1. cubic perovskite RbPaO3, (100)-oriented surface: r2SCAN+rVV10 surface ionization energy 4.30 eV